Simulation summary

MgNSSc [P4/mmm, tetragonal] by DFT (PBEsol) -> conventional cell volume (Z = 1) 56.46 Å³
Bi3In3Ni7PbThZr6 [R3, rhombohedral] by DFT (r2SCAN) -> conventional cell volume (hexagonal axes) 1278 Å³, number of atoms in the cell 63
carbon disulphide [P4_2/mnm, tetragonal] by rVV10 -> conventional cell volume (Z = 2) 154.8 Å³
Ba4GeS5 [I4, tetragonal] by vdW-DF-cx -> conventional cell volume 609.4 Å³, number of formula units Z 2, volume per atom 30.47 Å³
Pb2Zn2SSe3 [Pm] by DFT (PBEsol) -> conventional cell volume 185.2 Å³, number of formula units Z 1
Hg2NI [P63/mmc] by PET-OMat-S (machine-learned potential) -> conventional cell volume (Z = 4) 479.1 Å³, volume per atom 29.95 Å³
As2In3Sb [P1, triclinic] by DFT (LDA) -> conventional cell volume (12 atoms) 355.1 Å³, volume per atom 29.59 Å³
Hf5Zn3 [P4/mmm, tetragonal] by DFT (r2SCAN) -> conventional cell volume (8 atoms) 152.4 Å³, volume per atom 19.05 Å³
AlTa [P4/mmm, tetragonal] by DFT (r2SCAN) -> conventional cell volume 33.12 Å³, number of formula units Z 1
Al5Ge4InRh2Y6 [Amm2, orthorhombic] by DFT (PBEsol) -> conventional cell volume 703.2 Å³, number of formula units Z 2
Au2Pt [P-3m1, trigonal] by DFT (r2SCAN) -> conventional cell volume (Z = 1) 50.13 Å³, volume per atom 16.71 Å³
ordered HgSe0.25S0.75 [P-43m, cubic] by Stillinger-Weber (force field) -> conventional cell volume 206.7 Å³, number of atoms in the cell 8, volume per atom 25.83 Å³
terbium tetraboride [P4/mbm, tetragonal] by HSE06+D3 -> conventional cell volume (Z = 4) 196.2 Å³
r-BS [R-3m] by rev-vdW-DF2 -> conventional cell volume (hexagonal axes, 12 atoms) 164.1 Å³, volume per atom 13.68 Å³
L21 GaNi2Sc by DFT (r2SCAN) -> conventional cell volume 214.6 Å³, number of formula units Z 4
BaGdO3 [R-3c] by r2SCAN+rVV10 -> conventional cell volume (hexagonal axes) 495.6 Å³, number of formula units Z 6
indium [I4/mmm, tetragonal] by RPBE -> conventional cell volume 57.59 Å³, number of atoms in the cell 2
O4OsSrZn [I4mm, tetragonal] by revPBE -> conventional cell volume 189.7 Å³, number of atoms in the cell 14
barium magnesium fluoride [R-3m, rhombohedral] by PET-MAD-S 1.6 (machine-learned potential) -> conventional cell volume (hexagonal axes, Z = 3) 265.8 Å³, volume per atom 14.77 Å³
In2GaAl2As5 [I-4m2] by optB88-vdW -> conventional cell volume 524.5 Å³, number of atoms in the cell 20
AsK6NbSe8 [R3, rhombohedral] by DFT (PBE) -> conventional cell volume (hexagonal axes) 1607 Å³, number of atoms in the cell 48, volume per atom 33.47 Å³
Ga4GePb4S12 [P-42_1c, tetragonal] by optB86b-vdW -> conventional cell volume (42 atoms) 987.8 Å³
10H-zinc sulphide by DFT (r2SCAN) -> conventional cell volume 391.4 Å³, number of formula units Z 10
Al2BGaP4 [Amm2, orthorhombic] by GFN1-xTB (tight binding) -> conventional cell volume (Z = 2) 309.1 Å³